DFT results

r²SCAN + SOC predicts that TiAu3Zn in C2/m, #12 has a spin magnetisation of 0.19 T.
r²SCAN + SOC predicts that Mn2NiRh9 in P4/mmm, #123 has a spin magnetisation of 0.20 T.
r²SCAN + SOC gives Ti2Fe3Sn in P6_3/mmc, #194 a spin magnetisation of 0.55 T.
r²SCAN + SOC predicts that Mn2P in Pnma has a spin magnetisation of 1.65 T.